DFT results

cesium manganese iodide (CsMnI3) [Pm-3m] by r2SCAN+rVV10 fit to orders -> spin-wave bandwidth (total-energy mapping method) 17 meV, Curie-Weiss temperature from energy mapping -273 K, spin-wave velocity v_sw from exchange constants fitted to different magnetic orders 8.3 km/s; vs experiment: CsMnI3 (P63/mmc): Curie-Weiss temperature = -165 K (Curie-Weiss fit above 190 K, magnetic susceptibility)
lithium chromium oxide (LiCr2O4) [Pmc2_1] by r2SCAN+U fit to orders -> spin-wave bandwidth (total-energy mapping method) 330 meV, Curie-Weiss temperature from energy mapping 683 K
VF4 [Cmme] by r2SCAN+U+rVV10 fit to orders -> spin-wave bandwidth (total-energy mapping method) 46 meV, Curie-Weiss temperature from energy mapping -93 K, spin-wave velocity v_sw from exchange constants fitted to different magnetic orders 19.2 km/s
La2NiO4 [Cmce] by r2SCAN+U fit to orders -> spin-wave bandwidth (total-energy mapping method) 114 meV, Curie-Weiss temperature from energy mapping -507 K, spin-wave velocity v_sw from exchange constants fitted to different magnetic orders 48.2 km/s, mean-field Néel temperature T_N from energy mapping 447 K; vs experiment: La2NiO4 (phase not stated): Curie-Weiss temperature = -500 K (approximate, high-temperature Curie-Weiss fit, magnetic susceptibility)
nickel cobalt fluoride (NiCoF6) [R-3] by r2SCAN+U fit to orders -> spin-wave bandwidth (total-energy mapping method) 86 meV
rubidium cobalt chloride (RbCoCl3) [Pm-3m] by r2SCAN+U fit to orders -> spin-wave bandwidth (total-energy mapping method) 48 meV, Curie-Weiss temperature from energy mapping -335 K, spin-wave velocity v_sw from exchange constants fitted to different magnetic orders 20.7 km/s, mean-field Néel temperature T_N from energy mapping 277 K
Co2OF3 [P2_1] by r2SCAN+U fit to orders -> spin-wave bandwidth (total-energy mapping method) 103 meV, Curie-Weiss temperature from energy mapping -536 K, mean-field Néel temperature T_N from energy mapping 626 K